Computed values

r2SCAN+rVV10 predicts that calcium indium phosphide (Ca₃InP) [#12] has an unscreened Drude plasma energy of 2.31 eV, a minimum unscreened ħω_p over polarizations of 0.54 eV, a lowest plasmon frequency of 11.35 eV, a solar absorptance of an opaque sample of 57 %, a fraction of daylight transmitted by a 10-nm-thick film of 34 % and a spectral width of the indefinite-permittivity range of 0.59 eV.
DFT-r2SCAN predicts that orthorhombic inverse perovskite Ca₃GeO (100) [#62] has a r²SCAN adsorption energy E_ads of molecularly adsorbed CH₄ of -0.13 eV.
DFT-PBEsol predicts that TiFe6Ge6 [P6/mmm] has a resistivity at 300 K with current parallel to a of 140 μΩ-cm and a ρc(300 K) of 110 μΩ-cm.
DFT-PBEsol predicts that lanthanum rhodium phosphide (LaRh₂P₂) [#139] has a lowest optical phonon frequency at Γ (imaginary shown as negative) of 101.4 cm^-1, a phonon contribution to the basal-plane electrical resistivity at 300 K of 75.21 μΩ-cm, a phonon-induced electrical resistivity in the c direction at 300 K of 48.99 μΩ-cm, an electron-phonon coupling strength λ of 1.268 and an electronic mean free path ℓ at 300 K of 2.130 nm.
DFT-r2SCAN predicts that the (11-21) surface plane of Ho-Ni-Al compound HoNiAl [#189] (2 Ni termination above 2 Ho) has an electron work function of 3.46 eV.
DFT-r2SCAN predicts that the Y-Pt-Cu compound Y₄Pt₅Cu [#12] has a CIE L* of 74, an a* of 1, a CIELAB b* (+ yellow, − blue) of -3 and a metric chroma C*ab of 3.
DFT (LDA) gives WZ gallium arsenide an incompressibility of 76 GPa. In the lab, GaAs (phase not stated) shows a bulk modulus of 75.5 GPa (298 K, cubic, from single-crystal elastic constants).
DFT-r2SCAN predicts that strontium nickel bromide (SrNiBr₆) [#166] has a lowest optical phonon frequency at Γ (imaginary shown as negative) of -37.26 cm^-1.